With r²SCAN, we obtain for the (110) surface plane of Cu₇Ag₃ (P4/mmm, tetragonal) (8.0 Å film) a surface energy σ of 1.36 J/m².
With r²SCAN, we obtain for the (022̄1) surface plane of MnBaO₂ (P3₁21, trigonal) a surface energy σ of 0.92 J/m².
With r²SCAN, we obtain for the (011̄5) surface plane of FeCuO₃ (R3̄, rhombohedral) a surface energy σ of 1.09 J/m².
Calculations on the (131) surface plane of Al₂TiGe (Cmcm, orthorhombic) with r²SCAN yield a surface energy σ of 0.81 J/m².
Calculations on the (101) surface plane of defect chalcopyrite Ga₂ZnTe₄ (another cut) with r2SCAN+rVV10 yield a surface energy σ of 0.57 J/m².
With r²SCAN, we obtain for the (022̄1) surface plane of Sr₆ScGaB₆O₁₈ (R3̄, rhombohedral) a surface energy σ of 1.03 J/m².
With r²SCAN, we obtain for the (114) surface plane of In₃Zr₂Sc₃ (Immm, orthorhombic) a surface energy σ of 1.27 J/m².
With r²SCAN, we obtain for the (101̄1) surface plane of Tl₂SiF₆ (R3̄m, rhombohedral) a surface energy σ of 0.15 J/m².
Calculations on the (116) surface plane of Ga₁₀IrLa₂ (I4/mmm, tetragonal) (Ga termination above 3 Ga) with r²SCAN yield a surface energy σ of 1.00 J/m².
With r²SCAN, we obtain for the (201) surface plane of AuSrBaSb (P4/nmm, tetragonal) a surface energy σ of 0.51 J/m².
With r2SCAN+rVV10, we obtain for the (210) surface plane of WOCl₄ (I4, tetragonal) a surface energy σ of 0.13 J/m².
Calculations on the (211) surface plane of In₂MgSiP₄ (I4̄2m, tetragonal) with r²SCAN yield a surface energy σ of 0.92 J/m².
Calculations on the (011) surface plane of B19 Mg₀.₅Cd₀.₅ with r²SCAN yield a surface energy σ of 0.65 J/m².
Calculations on the (101) surface plane of RuCd₂Cl₆ (Pnnm, orthorhombic) with r2SCAN+rVV10 yield a surface energy σ of 0.44 J/m².
Calculations on the (101) surface plane of Al₂₁Pd₈ (I4₁/a, tetragonal) (Al termination above PdAl₃) with r²SCAN yield a surface energy σ of 1.36 J/m².
With GAM, we obtain for the (110) surface plane of Ni₃Co₂Fe₃ (P4mm, tetragonal) (6.9 Å film) (remark: doubtful: it includes the strain energy of another functional's geometry) a surface energy σ of 2.29 J/m².